| crystal | space group | theory | result |
|---|---|---|---|
| TiAgZnAl | F$\bar{4}$3m | OFR2 | unit cell volume (Z = 4) 247.6 Å³ |
| L12 TaCo$_{3}$ | Pm$\bar{3}$m | MS2 | unit-cell volume (Z = 1) 46.15 Å³ |
| Fe$_{3}$CoPdCu | Amm2 | EAM (force field) | cell volume V (12 atoms) 147.9 Å³; volume per atom 12.32 Å³ |
| MgScVS$_{4}$ | Cm | r²SCAN+rVV10 | volume of the conventional unit cell 267.3 Å³; number of atoms in the cell 14; volume per atom 19.09 Å³ |